Calculated properties

r²SCAN with HSE06 band edges predicts that interstitial hydrogen (H<sub>i</sub>) in olivine Mg<sub>2</sub>SiO<sub>4</sub> has a (+/-) charge transition level above the VBM of 4.42 eV and a (+/-) charge transition level below the CBM of 2.28 eV.
r²SCAN+rVV10 with HSE06 band edges gives a vacant silver site (VAg) in AgCd<sub>2</sub>InS<sub>4</sub> [I-42m, no. 121] a (0/-) charge transition level above the VBM of 0.10 eV and a (0/-) charge transition level below the CBM of 1.66 eV.
HSE06 gives antisite indium on the sulfur sublattice (InS) in AuInS [P2<sub>1</sub>/c, no. 14] (remark: further charges may be stable) a (0/-) charge transition level above the VBM of 1.08 eV and a (0/-) charge transition level below the CBM of 0.30 eV.
DD-RSH-CAM predicts that aluminum substituting for silicon (AlSi) in Os<sub>2</sub>Si<sub>3</sub> [Pbcn, no. 60] (site 8d at 0.18 0.06 0.59) has a (0/-) charge transition level above the VBM of 0.00 eV and a (0/-) charge transition level below the CBM of 1.17 eV.
r²SCAN+rVV10 with HSE06 band edges predicts that arsenic substituting for selenium (AsSe) in cristobalite-like GeSe<sub>2</sub> [I-42d, no. 122] has a (+/0) charge transition level above the VBM of 0.34 eV, a (+/0) charge transition level below the CBM of 2.03 eV, a (0/-) charge transition level above the VBM of 1.25 eV and a (0/-) charge transition level below the CBM of 1.12 eV.
r²SCAN+rVV10 with HSE06 band edges predicts that lanthanum substituting for mercury (LaHg) in MgHgTe<sub>2</sub> [I-42d, no. 122] has a (+/-) charge transition level above the VBM of 1.48 eV and a (+/-) charge transition level below the CBM of 0.15 eV.
DD-RSH-CAM gives interstitial C in monoclinic HfO2 [P21/c] (remark: further charges may be stable) a (4+/2+) charge transition level above the VBM of 2.90 eV, a (4+/2+) charge transition level below the CBM of 3.97 eV, a (2+/+) charge transition level above the VBM of 4.30 eV, a (2+/+) charge transition level below the CBM of 2.57 eV, a (+/0) charge transition level above the VBM of 4.42 eV and a (+/0) charge transition level below the CBM of 2.44 eV.
HSE06 gives antisite antimony on the silver sublattice (SbAg) in α-AgSbS<sub>2</sub> [C2/c, no. 15] (site 4e at 0 0.49 0.25) a (2+/0) charge transition level above the VBM of 1.06 eV, a (2+/0) charge transition level below the CBM of 1.06 eV, a (0/-) charge transition level above the VBM of 1.66 eV, a (0/-) charge transition level below the CBM of 0.46 eV, a (-/2-) charge transition level above the VBM of 1.72 eV and a (-/2-) charge transition level below the CBM of 0.40 eV.
HSE06 predicts that the vacancy–nitrogen complex (VCu–NO) in cuprite (Cu<sub>2</sub>O) has a (0/-) charge transition level above the VBM of 0.51 eV and a (0/-) charge transition level below the CBM of 1.53 eV.
HSE06 predicts that Ba on K's site in K3Ag3As2 [R-3m] (site 6c at 0 0 0.41) has a (+/0) charge transition level above the VBM of 1.61 eV and a (+/0) charge transition level below the CBM of 0.03 eV.
r2SCAN gives N on O's site next to N on O's site in alpha-quartz GeO2 [P3121] a (+/0) charge transition level above the VBM of 2.31 eV and a (0/2-) charge transition level above the VBM of 3.34 eV.
DD-RSH-CAM predicts that Al on Ge's site in GeSi2O6 [C2/c] (remark: further charges may be stable) has a (0/-) charge transition level above the VBM of 3.42 eV and a (0/-) charge transition level below the CBM of 6.41 eV.
r2SCAN gives the nitrogen–lithium complex (NO–LiZn) in ZnO (remark: the host may rearrange around Li_Zn–N_O(+4); the host may rearrange around Li_Zn–N_O(+2)) a (4+/2+) charge transition level above the VBM of -0.60 eV.
HSE06 gives interstitial oxygen (O<sub>i</sub>) in YScO<sub>3</sub> [Pnma, no. 62] (remark: further charges may be stable) a (0/2-) charge transition level above the VBM of 2.50 eV and a (0/2-) charge transition level below the CBM of 3.83 eV.
HSE06 predicts that a vacant cadmium site (VCd) in Na<sub>4</sub>CdU<sub>3</sub>N<sub>8</sub> [R-3m, no. 166] (remark: further charges may be stable) has a (+/2-) charge transition level above the VBM of 0.82 eV and a (+/2-) charge transition level below the CBM of 1.45 eV.
DD-RSH-CAM predicts that As vacancy in Ca5Sn2As6 [Pbam] (site 4h at 0.07 0.39 0.5) (remark: further charges may be stable) has a (+/0) charge transition level above the VBM of 0.84 eV and a (+/0) charge transition level below the CBM of 0.00 eV.